formula  symmetry  functional  density [g/cm^3]  formation energy ΔE_cp relative to the most competing phases [meV/atom]  cohesive energy E_c [eV per atom]
FeHfGe  P6̄2m  r2SCAN meta-GGA  10.91  21  5.51